First-principles data

r2SCAN predicts that TaO(AsO4) (P4/n, #85) has an electron eff. mass (ab plane) of 0.50 m_e and an effective electron mass in the c direction of 4.5 m_e.
B3LYP+SOC predicts that BaAl2O4 (P6322) (-0.75% uniaxial strain along [1-100]) has a softest optical mode frequency at q = 0 (negative if unstable) of 48.46 cm⁻¹.
r2SCAN+rVV10 predicts that NbWRuNi (P-1, #2) has an electronic DOS in a window of about ±0.4 eV centered on the Fermi energy of 0.707 states/eV per atom.
r2SCAN+rVV10 gives Cs2PtBrCl5 (I4mm, #107) a ΔHf of -1.5 eV per atom.